Calculated properties

formula	space group	theory	remark	magnetic moment per formula unit [μB]
Ni2In-type FeMnGe	P6₃/mmc	optB88-vdW	other calculations of this phase find no net moment	3.86